At the Tersoff (force field) level, Ge (P43212, #96) shows a conventional cell volume (12 atoms) of 261.4 Å³ and a volume per atom of 21.78 Å³.
According to r²SCAN, CaY2Hf3Te3 (I4/mmm, #139) has a conventional cell volume (Z = 4) of 969.5 Å³.
At the SevenNet-l3i5 (machine-learned potential) level, SrHfO3 (P4/mbm, #127) shows a conventional cell volume (10 atoms) of 139.5 Å³.
According to r²SCAN, AgCu2Sb (P-6m2, #187) has a conventional cell volume (4 atoms) of 71.31 Å³.
At the PET-MAD-S 1.6 (machine-learned potential) level, Pd3PtGeSi3 (P4mm, #99) shows a conventional cell volume (Z = 1) of 117.6 Å³.
According to TM, Na2GeCl4 (Cmmm, #65) has a conventional cell volume of 341.4 Å³ and a number of formula units Z of 2.
At the r²SCAN level, Zr2TaRu6Zn3 (Cmmm) shows a conventional cell volume (24 atoms) of 361.1 Å³.
At the PBEsol level, Ta3Se12I (P4/mnc) shows a conventional cell volume of 1676 Å³ and a number of formula units Z of 4.